rock-salt PbSe / rev-vdW-DF2 / cell volume (Z = 4) 242.9 Å³
monoclinic Ta2Zn4N in P2/m, no. 10 / DFT (r2SCAN) / cell volume (28 atoms) 396.5 Å³ / volume per atom 14.16 Å³
rhombohedral Sc3Pt4In in R-3m, no. 166 / DFT (r2SCAN) / cell volume (hexagonal axes) 424.4 Å³ / number of atoms in the cell 24 / volume per atom 17.68 Å³
FeB-type TiSi in Pnma / rev-vdW-DF2 / cell volume 118.2 Å³ / number of atoms in the cell 8
Dy2CoTl8 in P4/mmm / DFT-PBE / cell volume 283.1 Å³ / number of formula units Z 1 / volume per atom 25.74 Å³
tetragonal Rb2KPdF6 in I4/m, no. 87 / vdW-DF3-opt1 / cell volume (20 atoms) 349.9 Å³
tetragonal Co2Ir2C in P4/mmm, no. 123 / PET-OMat-S (machine-learned potential) / cell volume (5 atoms) 59.04 Å³
orthorhombic CdHf2N3 in Pnma, no. 62 / DFT (r2SCAN) / cell volume (24 atoms) 291.8 Å³ / volume per atom 12.16 Å³
MgBeMnO4 in Pnma / r2SCAN+U / cell volume 256.2 Å³ / number of atoms in the cell 28
BAsS4 in I-4 / DFT-PBEsol / cell volume (Z = 2) 239.6 Å³
monoclinic W6C5 in C2/m, no. 12 / DFT-PBEsol / cell volume 237.1 Å³ / number of atoms in the cell 22
bcc V / DFT (r2SCAN) / cell volume (2 atoms) 26.52 Å³
tetragonal Sc2PtCu2AuAl2 in P-4m2, no. 115 / DFT (r2SCAN) / cell volume 126.1 Å³ / number of formula units Z 1 / volume per atom 15.76 Å³
monoclinic BeInAl2SiN5 in Cc, no. 9 / hybrid DFT (HSE06) / cell volume (40 atoms) 414.0 Å³
tetragonal YMo2Al4B in I4/mmm, no. 139 / DFT (r2SCAN) / cell volume (Z = 2) 263.2 Å³
triclinic C8H6O4S2W in P-1, no. 2 / r2SCAN+D3(BJ) / cell volume (42 atoms) 553.4 Å³
SrAs in P63/mmc / r2SCAN+rVV10 / cell volume 244.2 Å³ / number of formula units Z 4
rhombohedral Al2SbBi in R-3m, no. 166 / hybrid DFT (HSE06) / cell volume (hexagonal axes, Z = 3) 293.4 Å³
tetragonal WRu in P4_2/mmc, no. 131 / r2SCAN+SOC / cell volume 120.5 Å³ / number of atoms in the cell 8
monoclinic LaTiNbO6 in Cm, no. 8 / DFT (r2SCAN) / cell volume (18 atoms) 250.0 Å³
tetragonal CuAuGa2Se4 in I-4, no. 82 / DFT (r2SCAN) / cell volume (16 atoms) 370.2 Å³
Hf2N2O in I4/mmm / TM / cell volume 171.6 Å³ / number of atoms in the cell 10
cubic LiPtNiGa in F-43m, no. 216 / TM / cell volume 195.9 Å³ / number of atoms in the cell 16
tetragonal Sr2Sb in I4/mmm, no. 139 / rev-vdW-DF2 / cell volume 440.4 Å³ / number of atoms in the cell 12